Crystal	Symmetry	Theory	Result
δ-TiH2	-	DFT-r2SCAN	unit cell volume (Z = 4) 85.45 Å³
tungsten boride (WB4)	P63/mmc	DFT-PBEsol	unit cell volume (Z = 2) 81.70 Å³
FeC2N2S2	P-1	BEEF-vdW	unit cell volume 121.8 Å³; number of atoms in the cell 7
MoAl5	P6322	EAM (force field)	unit cell volume 204.4 Å³; number of formula units Z 2
trigonal Te	P3121	DFT-PBE	unit cell volume (3 atoms) 103.9 Å³
Cs6OTeBr2	R3	r2SCAN+rVV10	unit cell volume (hexagonal axes) 1356 Å³; number of formula units Z 3
Sc2CdIn intermetallic	Fm-3m	DFT-HSE06	unit cell volume 354.4 Å³; number of atoms in the cell 16; volume per atom 22.15 Å³
ZrTiSe4	P-1	HISS	unit cell volume 270.5 Å³; number of atoms in the cell 12